Calculated properties

Formula  Space group  Functional  Result
Rh2IrPt  P-6m2  r2SCAN  unit cell volume 57.08 Å³; number of formula units Z 1; volume per atom 14.27 Å³
LaSn2Sb  P4/mmm  TM  unit cell volume 106.0 Å³; number of formula units Z 1
CsRbSb2O6  Fm-3m  r2SCAN  unit cell volume (40 atoms) 544.1 Å³
Rb3Ba2W2O8(AsO4)  P2_1  r²SCAN0  unit cell volume (40 atoms) 834.4 Å³; volume per atom 20.86 Å³
CdZn5S4Se2  P3m1  WC  unit cell volume 252.0 Å³; number of atoms in the cell 12
MnFeBO4  Pnma  HSE06  unit cell volume (Z = 4) 265.4 Å³; volume per atom 9.480 Å³
B7N2P5  I-4m2  PBEsol  unit cell volume 276.1 Å³; number of atoms in the cell 28; volume per atom 9.861 Å³
Ga2In2P3As  I-4m2  PBEsol  unit cell volume 747.7 Å³; number of atoms in the cell 32
Pb2SrTi3O9  Amm2  r2SCAN  unit cell volume 370.6 Å³; number of formula units Z 2; volume per atom 12.35 Å³
potassium hydroxide  P2_1/c  r²SCAN+D3  unit cell volume (Z = 4) 158.8 Å³
NaAcTc2O8  I-4  r2SCAN  unit cell volume 348.7 Å³; number of formula units Z 2
YMoBO6  P2_1  r²SCAN+rVV10  unit cell volume (18 atoms) 207.7 Å³
Ti2NbCo6Ni3  R3m  r2SCAN  unit cell volume (hexagonal axes) 411.2 Å³; number of formula units Z 3
beta-copper(I) iodide  P-3m1  r²SCAN+rVV10  unit cell volume 104.7 Å³; number of formula units Z 2
NiAs-type SnCu  P6_3/mmc  PBEsol  unit cell volume (Z = 2) 73.17 Å³
Cr2Tl  I4/mmm  mBEEF  unit cell volume 87.65 Å³; number of formula units Z 2
Pd5Pb  C2/m  PET-MAD-S 1.6 (machine-learned potential)  unit cell volume (12 atoms) 194.7 Å³; volume per atom 16.23 Å³
potassium nonachloroditungstate(III)  R32  r2SCAN  unit cell volume (hexagonal axes, 42 atoms) 1330 Å³; volume per atom 31.66 Å³
orthorhombic copper germanium selenide  -  BEEF-vdW  unit cell volume 276.2 Å³; number of formula units Z 2
NaYS4  P4/nbm  r2SCAN  unit cell volume (12 atoms) 249.2 Å³; volume per atom 20.77 Å³
SnSTe  P6_3mc  r²SCAN+D3(BJ)  unit cell volume 157.9 Å³; number of formula units Z 2
ScNbSi  I4/mmm  SevenNet-0 (machine-learned potential)  unit cell volume 223.5 Å³; number of formula units Z 4; volume per atom 18.63 Å³
Zr2SnO5  Pmmn  r2SCAN  unit cell volume (Z = 2) 214.2 Å³
SrLa5In6  Immm  PBEsol  unit cell volume (Z = 2) 717.2 Å³
RhPt5  Cmmm  MACE-MPA-0 (machine-learned potential)  unit cell volume (Z = 2) 185.2 Å³
La2GeI2  R-3m  r²SCAN+D4  unit cell volume (hexagonal axes, 15 atoms) 572.1 Å³
Sr2FeB6O12  P-1  PBE+U  unit cell volume (21 atoms) 238.3 Å³
VS2  P63/mmc  PBE+D3(BJ)  unit cell volume 95.54 Å³; number of atoms in the cell 6
PbSnSe2  R-3m  r²SCAN+SOC  unit cell volume (hexagonal axes, 12 atoms) 338.5 Å³
RhZnIn2  P63/mmc  r2SCAN  unit cell volume (Z = 2) 146.2 Å³
BeZnSe2  I-42d  LDA  unit cell volume (Z = 4) 300.9 Å³
BaAgH3  Pm-3m  r2SCAN  unit cell volume (Z = 1) 69.25 Å³; volume per atom 13.85 Å³